Computed values

## SbTeI [C2/m]
r2SCAN+rVV10 results
magnetic moment per atom: 0.00 μB per atom

## MoAu5 [P2/m]
HSE06 results
magnetic moment per atom: 0.60 μB per atom

## La3Co4Al2 [C2/m]
r2SCAN results
magnetic moment per atom: 0.60 μB per atom

## AgSn(SO4)2 [R-3]
r2SCAN results
magnetic moment per atom: 0.00 μB per atom

## MgGa2V3O8 [C2/m]
r2SCAN+U results
magnetic moment per atom: 0.00 μB per atom

## Th2InSb [R-3m]
r2SCAN+rVV10 results
magnetic moment per atom: 0.00 μB per atom

## RuZn5 [Cmmm]
r2SCAN results
magnetic moment per atom: 0.00 μB per atom

## FeTeCl7 [P1], at p = 4 GPa
r2SCAN+D3(BJ) results
magnetic moment per atom: 0.56 μB per atom